First-principles data

Q: What does r²SCAN give for a dilute P solute in CoGe2 in Cmce?
A: The solution energy of P is -0.45 eV, the solution energy of P at the solubility limit is 0.63 eV, the P impurity relaxation volume Ω_rel is -3.1 Å^3 and the heat of solution at saturation minus that from the element is 1.08 eV.